First-principles data

Calculations on calcium plumbate (space group Pbam, #55) with r²SCAN+rVV10 yield an effective mass of electrons of 0.40 m0.
With r²SCAN, we obtain for Li3Tb2YSe6 (space group C2/m) an effective mass of electrons of 0.45 m0.
With r²SCAN, we obtain for Mg₂ZnP₂ (space group P3m1, #156) an effective mass of electrons of 0.28 m0.
Calculations on Zn₂In₂O₅ (space group P6₃/mmc, #194) with r²SCAN yield an effective mass of electrons of 0.20 m0.
Calculations on HgGa₂SeTe₃ (space group P1, #1) with r²SCAN (remark: doubtful) yield an effective mass of electrons of 0.12 m0.
With r²SCAN, we obtain for CsRbAsBr₅ (space group Imm2, #44) (remark: doubtful) an effective mass of electrons of 0.72 m0.
With r²SCAN, we obtain for ordered MgSi₀.₅Ge₀.₅O₃ (space group P1, #1) (+1.5% strain applied along the [001] axis) an effective mass of electrons of 0.43 m0.
With r²SCAN, we obtain for Na₂Al₂SiS₆ (space group Cc, #9) an effective mass of electrons of 0.60 m0.
Calculations on Ba₃La₄O₉ (space group R3, #146) with r²SCAN yield an effective mass of electrons of 0.66 m0.
With r²SCAN+rVV10, we obtain for Ba₃Si₂As₄ (space group C2/c, #15) an effective mass of electrons of 0.42 m0.
Calculations on ordered NaBr₀.₇₅I₀.₂₅ (space group Pm3̄m, #221) with r²SCAN+SOC yield an effective mass of electrons of 0.32 m0.
With r²SCAN+U+rVV10, we obtain for ordered TiI₀.₅BrCl₀.₅ (space group Pmn2₁, #31) an effective mass of electrons of 5.40 m0.